Ga1 Ir1 Li2 [F-43m] was studied in r²SCAN, where its 5d-projected electron count per Ir site in the occupied bands equals 8.4, its DOS-weighted average of E − E<sub>F</sub> over occupied Ir 5d states equals -2.26 eV, its 4s-projected electron count per Ga site in the occupied bands equals 1.3, its DOS-weighted average of E − E<sub>F</sub> over occupied Ga 4s states equals -6.94 eV, its 4p-projected electron count per Ga site in the occupied bands equals 2.5 and its DOS-weighted average of E − E<sub>F</sub> over occupied Ga 4p states equals -3.13 eV. Mg6PdSb2 [P-62m] was studied in r²SCAN, where its 4d-projected electron count per Pd site in the occupied bands equals 9.7, its DOS-weighted average of E − E<sub>F</sub> over occupied Pd 4d states equals -3.25 eV, its 5s-projected electron count per Sb site in the occupied bands equals 1.9, its DOS-weighted average of E − E<sub>F</sub> over occupied Sb 5s states equals -9.50 eV, its 5p-projected electron count per Sb site in the occupied bands equals 4.9 and its DOS-weighted average of E − E<sub>F</sub> over occupied Sb 5p states equals -2.78 eV. Within r²SCAN, Al1 Ge1 Li3 O5 [Pna2<sub>1</sub>] is found to have a 3p-projected electron count per Al site in the occupied bands of 0.7, a VBM-referenced center of mass of the occupied Al 3p partial DOS of -3.41 eV, a 4s-projected electron count per Ge site in the occupied bands of 0.6, a VBM-referenced center of mass of the occupied Ge 4s partial DOS of -6.57 eV, a 4p-projected electron count per Ge site in the occupied bands of 1.0 and a VBM-referenced center of mass of the occupied Ge 4p partial DOS of -3.42 eV. Within r²SCAN, La2 O2 P2 Pd1 Rh1 [P-4m2] is found to have a 4d-projected electron count per Pd site in the occupied bands of 9.2, a DOS-weighted average of E − E<sub>F</sub> over occupied Pd 4d states of -4.37 eV, a 3p-projected electron count per P site in the occupied bands of 3.6, a DOS-weighted average of E − E<sub>F</sub> over occupied P 3p states of -4.19 eV, a 2p-projected electron count per O site in the occupied bands of 4.7 and a DOS-weighted average of E − E<sub>F</sub> over occupied O 2p states of -4.13 eV. Within r²SCAN, Ba2Pd4AuIn3 [P-4m2] is found to have a 5s-projected electron count per In site in the occupied bands of 1.4, a DOS-weighted average of E − E<sub>F</sub> over occupied In 5s states of -5.56 eV, a 5p-projected electron count per In site in the occupied bands of 2.1 and a DOS-weighted average of E − E<sub>F</sub> over occupied In 5p states of -2.44 eV. Within r²SCAN, Hf3 O12 Sc4 [P-1] is found to have a 3d-projected electron count per Sc site in the occupied bands of 1.2, a VBM-referenced center of mass of the occupied Sc 3d partial DOS of -2.47 eV, a 5d-projected electron count per Hf site in the occupied bands of 1.7, a VBM-referenced center of mass of the occupied Hf 5d partial DOS of -3.10 eV, a 2p-projected electron count per O site in the occupied bands of 5.0 and a VBM-referenced center of mass of the occupied O 2p partial DOS of -2.02 eV. Within r²SCAN, Fe1 Mn4 Zr5 [P4/mmm] is found to have a 4d-projected electron count per Zr site in the occupied bands of 3.3, a DOS-weighted average of E − E<sub>F</sub> over occupied Zr 4d states of -1.91 eV, a 3d-projected electron count per Mn site in the occupied bands of 5.6, a DOS-weighted average of E − E<sub>F</sub> over occupied Mn 3d states of -2.85 eV, a 3d-projected electron count per Fe site in the occupied bands of 6.9 and a DOS-weighted average of E − E<sub>F</sub> over occupied Fe 3d states of -1.74 eV. Rh3Zn2Ga [Cmmm] was studied in r²SCAN, where its 4d-projected electron count per Rh site in the occupied bands equals 8.6, its DOS-weighted average of E − E<sub>F</sub> over occupied Rh 4d states equals -2.20 eV, its 3d-projected electron count per Zn site in the occupied bands equals 10, its DOS-weighted average of E − E<sub>F</sub> over occupied Zn 3d states equals -6.86 eV, its 4s-projected electron count per Ga site in the occupied bands equals 1.1 and its DOS-weighted average of E − E<sub>F</sub> over occupied Ga 4s states equals -7.30 eV. Co1 Mn3 [I4/mmm] was studied in r²SCAN, where its 3d-projected electron count per Mn site in the occupied bands equals 5.6, its DOS-weighted average of E − E<sub>F</sub> over occupied Mn 3d states equals -3.27 eV, its 3d-projected electron count per Co site in the occupied bands equals 7.9 and its DOS-weighted average of E − E<sub>F</sub> over occupied Co 3d states equals -2.21 eV. Within r²SCAN, Au1 Ca1 La1 Rh1 [Amm2] is found to have a 5d-projected electron count per La site in the occupied bands of 2.2, a DOS-weighted average of E − E<sub>F</sub> over occupied La 5d states of -2.26 eV, a 4f-projected electron count per La site in the occupied bands of 0.2, a DOS-weighted average of E − E<sub>F</sub> over occupied La 4f states of -1.73 eV, a 4d-projected electron count per Rh site in the occupied bands of 8.6 and a DOS-weighted average of E − E<sub>F</sub> over occupied Rh 4d states of -1.96 eV. C5H9N9 [P21/m] was studied in r2SCAN+rVV10, where its 2p-projected electron count per C site in the occupied bands equals 2.7, its VBM-referenced center of mass of the occupied C 2p partial DOS equals -5.82 eV, its 1s-projected electron count per H site in the occupied bands equals 0.7, its VBM-referenced center of mass of the occupied H 1s partial DOS equals -5.69 eV, its 2p-projected electron count per N site in the occupied bands equals 3.0 and its VBM-referenced center of mass of the occupied N 2p partial DOS equals -4.66 eV. C11H9ClCuN9 [P21/m] was studied in r2SCAN+rVV10, where its 3d-projected electron count per Cu site in the occupied bands equals 9.4, its VBM-referenced center of mass of the occupied Cu 3d partial DOS equals -2.66 eV, its 2p-projected electron count per C site in the occupied bands equals 2.4, its VBM-referenced center of mass of the occupied C 2p partial DOS equals -6.43 eV, its 2p-projected electron count per N site in the occupied bands equals 3.1 and its VBM-referenced center of mass of the occupied N 2p partial DOS equals -5.57 eV. C<sub>3</sub>H<sub>16</sub>F<sub>7</sub>N [P6<sub>3</sub>] was studied in r2SCAN+rVV10, where its 2p-projected electron count per F site in the occupied bands equals 5.6 and its VBM-referenced center of mass of the occupied F 2p partial DOS equals -1.64 eV. Within r2SCAN+U+rVV10, Br2 Co1 F1 Rb1 [P2<sub>1</sub>/m] is found to have a 4p-projected electron count per Rb site in the occupied bands of 6.0, a VBM-referenced center of mass of the occupied Rb 4p partial DOS of -8.86 eV, a 3d-projected electron count per Co site in the occupied bands of 7.2, a VBM-referenced center of mass of the occupied Co 3d partial DOS of -2.92 eV, a 4p-projected electron count per Br site in the occupied bands of 5.6 and a VBM-referenced center of mass of the occupied Br 4p partial DOS of -1.64 eV. Within r2SCAN+U, F5 Mg1 Pu1 [C2/c] is found to have a 6d-projected electron count per Pu site in the occupied bands of 0.9, a VBM-referenced center of mass of the occupied Pu 6d partial DOS of -5.89 eV, a 5f-projected electron count per Pu site in the occupied bands of 5.2, a VBM-referenced center of mass of the occupied Pu 5f partial DOS of -0.38 eV, a 2p-projected electron count per F site in the occupied bands of 5.6 and a VBM-referenced center of mass of the occupied F 2p partial DOS of -5.29 eV. Ni1 O6 W1 Zn2 [P2<sub>1</sub>/c] was studied in r2SCAN+U, where its 3d-projected electron count per Zn site in the occupied bands equals 9.9, its VBM-referenced center of mass of the occupied Zn 3d partial DOS equals -4.76 eV, its 3d-projected electron count per Ni site in the occupied bands equals 8.2, its VBM-referenced center of mass of the occupied Ni 3d partial DOS equals -2.60 eV, its 5d-projected electron count per W site in the occupied bands equals 3.0 and its VBM-referenced center of mass of the occupied W 5d partial DOS equals -4.76 eV. Within r²SCAN, S1 Sn1 Y2 [R3m] is found to have a 4d-projected electron count per Y site in the occupied bands of 2.2, a DOS-weighted average of E − E<sub>F</sub> over occupied Y 4d states of -2.84 eV, a 5s-projected electron count per Sn site in the occupied bands of 1.5, a DOS-weighted average of E − E<sub>F</sub> over occupied Sn 5s states of -7.33 eV, a 5p-projected electron count per Sn site in the occupied bands of 2.8 and a DOS-weighted average of E − E<sub>F</sub> over occupied Sn 5p states of -2.14 eV. ZrNiZn2 [F-43m] was studied in r²SCAN, where its 4d-projected electron count per Zr site in the occupied bands equals 3.9, its DOS-weighted average of E − E<sub>F</sub> over occupied Zr 4d states equals -2.12 eV, its 3d-projected electron count per Ni site in the occupied bands equals 8.9, its DOS-weighted average of E − E<sub>F</sub> over occupied Ni 3d states equals -1.68 eV, its 3d-projected electron count per Zn site in the occupied bands equals 9.9 and its DOS-weighted average of E − E<sub>F</sub> over occupied Zn 3d states equals -7.34 eV. Within r²SCAN, Al1 C1 Si1 Y2 [P2<sub>1</sub>/m] is found to have a 4d-projected electron count per Y site in the occupied bands of 2.0, a 3p-projected electron count per Al site in the occupied bands of 2.0, a 3p-projected electron count per Si site in the occupied bands of 3.2, a DOS-weighted average of E − E<sub>F</sub> over occupied Si 3p states of -2.61 eV, a 2p-projected electron count per C site in the occupied bands of 3.4 and a DOS-weighted average of E − E<sub>F</sub> over occupied C 2p states of -2.50 eV. At6 Cs2 Pd1 [Fm-3m] was studied in r2SCAN+rVV10, where its 5p-projected electron count per Cs site in the occupied bands equals 6.0, its DOS-weighted average of E − E<sub>F</sub> over occupied Cs 5p states equals -7.89 eV, its 4d-projected electron count per Pd site in the occupied bands equals 8.9, its DOS-weighted average of E − E<sub>F</sub> over occupied Pd 4d states equals -3.35 eV, its 6p-projected electron count per At site in the occupied bands equals 5.3 and its DOS-weighted average of E − E<sub>F</sub> over occupied At 6p states equals -1.71 eV. Within r²SCAN, Be4 Pt5 Ti1 [P4/mmm] is found to have a 3d-projected electron count per Ti site in the occupied bands of 2.8, a DOS-weighted average of E − E<sub>F</sub> over occupied Ti 3d states of -2.34 eV, a 5d-projected electron count per Pt site in the occupied bands of 8.9 and a DOS-weighted average of E − E<sub>F</sub> over occupied Pt 5d states of -4.59 eV. Within r²SCAN, Al1 Hf2 N1 Zr1 [Cmcm] is found to have a 2p-projected electron count per N site in the occupied bands of 4.1 and a DOS-weighted average of E − E<sub>F</sub> over occupied N 2p states of -5.14 eV. Within r2SCAN+U, Ge1 Li2 Mn1 O4 [Pmn2<sub>1</sub>] is found to have a 2p-projected electron count per O site in the occupied bands of 5.2 and a VBM-referenced center of mass of the occupied O 2p partial DOS of -3.00 eV. K4CdNp3O12 [Im-3m] was studied in r2SCAN+U, where its 5f-projected electron count per Np site in the occupied bands equals 3.6, its VBM-referenced center of mass of the occupied Np 5f partial DOS equals -1.46 eV, its 2p-projected electron count per O site in the occupied bands equals 4.7 and its VBM-referenced center of mass of the occupied O 2p partial DOS equals -2.11 eV. Ag1 Ba2 Cu1 F2 Se2 [P-4m2] was studied in r²SCAN, where its 4d-projected electron count per Ag site in the occupied bands equals 9.8, its VBM-referenced center of mass of the occupied Ag 4d partial DOS equals -4.00 eV, its 5p-projected electron count per Ba site in the occupied bands equals 6.0, its VBM-referenced center of mass of the occupied Ba 5p partial DOS equals -12.81 eV, its 3d-projected electron count per Cu site in the occupied bands equals 9.9 and its VBM-referenced center of mass of the occupied Cu 3d partial DOS equals -1.41 eV. Within r²SCAN, Cr3 Fe1 [Cmmm] is found to have a 3d-projected electron count per Cr site in the occupied bands of 5.0, a DOS-weighted average of E − E<sub>F</sub> over occupied Cr 3d states of -2.66 eV, a 3d-projected electron count per Fe site in the occupied bands of 6.6 and a DOS-weighted average of E − E<sub>F</sub> over occupied Fe 3d states of -3.30 eV. Within r²SCAN, Ag2 O5 Te1 [Cc] is found to have a 2p-projected electron count per O site in the occupied bands of 5.0 and a VBM-referenced center of mass of the occupied O 2p partial DOS of -3.36 eV. Ag2 Al3 Ga4 [P-1] was studied in r²SCAN, where its 4d-projected electron count per Ag site in the occupied bands equals 9.7, its DOS-weighted average of E − E<sub>F</sub> over occupied Ag 4d states equals -5.72 eV, its 4s-projected electron count per Ga site in the occupied bands equals 1.2, its DOS-weighted average of E − E<sub>F</sub> over occupied Ga 4s states equals -6.08 eV, its 4p-projected electron count per Ga site in the occupied bands equals 2.1 and its DOS-weighted average of E − E<sub>F</sub> over occupied Ga 4p states equals -4.12 eV. Within r²SCAN, Mg1 Sn9 Y2 [P4/mmm] is found to have a 4d-projected electron count per Y site in the occupied bands of 2.3, a DOS-weighted average of E − E<sub>F</sub> over occupied Y 4d states of -2.85 eV, a 5s-projected electron count per Sn site in the occupied bands of 1.6, a DOS-weighted average of E − E<sub>F</sub> over occupied Sn 5s states of -7.01 eV, a 5p-projected electron count per Sn site in the occupied bands of 2.6 and a DOS-weighted average of E − E<sub>F</sub> over occupied Sn 5p states of -3.31 eV. Within r2SCAN+rVV10, In2HfF6 [C2/m] is found to have a 5s-projected electron count per In site in the occupied bands of 1.7, a VBM-referenced center of mass of the occupied In 5s partial DOS of -1.91 eV, a 5p-projected electron count per In site in the occupied bands of 0.6, a VBM-referenced center of mass of the occupied In 5p partial DOS of -3.92 eV, a 5d-projected electron count per Hf site in the occupied bands of 1.5 and a VBM-referenced center of mass of the occupied Hf 5d partial DOS of -6.13 eV. C1 Ga1 N1 Zr3 [P-3m1] was studied in r²SCAN, where its 2p-projected electron count per C site in the occupied bands equals 3.3, its DOS-weighted average of E − E<sub>F</sub> over occupied C 2p states equals -3.02 eV, its 2p-projected electron count per N site in the occupied bands equals 4.1 and its DOS-weighted average of E − E<sub>F</sub> over occupied N 2p states equals -5.17 eV. Au1 Cu1 In1 Zr1 [F-43m] was studied in r²SCAN, where its 4d-projected electron count per Zr site in the occupied bands equals 3.2, its DOS-weighted average of E − E<sub>F</sub> over occupied Zr 4d states equals -2.96 eV, its 3d-projected electron count per Cu site in the occupied bands equals 9.7, its DOS-weighted average of E − E<sub>F</sub> over occupied Cu 3d states equals -3.55 eV, its 5d-projected electron count per Au site in the occupied bands equals 9.5 and its DOS-weighted average of E − E<sub>F</sub> over occupied Au 5d states equals -5.91 eV.